{"formula": "RhGeAs", "sg": "Pmn2_1", "xc": "HSE06", "magnetization M [μB/atom]": 0.0}
{"formula": "ZrS", "sg": "P4/nmm", "case": "under +6.75% shear between [100] and [001]", "xc": "PBEsol", "λep": 1.199, "mean free path le of conduction electrons at 300 K [nm]": 2.929}
{"formula": "LaAuO3", "sg": "Pnma", "case": "temperature: 300", "xc": "r2SCAN", "lattice contribution to the thermal conductivity at 300 K, maximized over direction (Boltzmann equation, r2SCAN functional) [W/mK]": 6.22, "smallest principal value of the lattice thermal conductivity tensor at 300 K calculated with the r²SCAN functional [W/mK]": 1.89, "r2SCAN anisotropy ratio (max/min) of the lattice thermal conductivity κL at 300 K": 3.3, "average lattice thermal conductivity κL at 300 K without isotope scattering (Boltzmann transport equation, r2SCAN) [W/mK]": 4.15, "mode-averaged phonon linewidth normalized by frequency at 300 K with the r2SCAN meta-GGA [%]": 2.1, "wave-like tunneling fraction of the lattice thermal conductivity at 300 K from the Boltzmann transport equation with r2SCAN [%]": 7}
{"formula": "Heusler MgNi2In", "xc": "r2SCAN+SOC", "mean density of states in a window of roughly ±0.2 eV centred on EF [states/eV per atom]": 0.586, "mean magnitude of the group velocity on the Fermi surface [10⁵ m/s]": 5.766}